1. Sc8P4Se3 in #12: r²SCAN nearest neighbours (Sc–P) 2.58 Å, nearest neighbours (Sc–Se) 2.67 Å